According to r2SCAN+rVV10, ZnTe (zinc telluride) (P6_422) (calculated at 300 K) has a 50% thermal conductivity accumulation frequency of 40 cm-1 and a 90% thermal conductivity accumulation frequency of 93 cm-1.
According to r2SCAN, CuMn4AlSe8 (F-43m) (calculated at 300 K) has a 50% thermal conductivity accumulation frequency of 40 cm-1 and a 90% thermal conductivity accumulation frequency of 91 cm-1.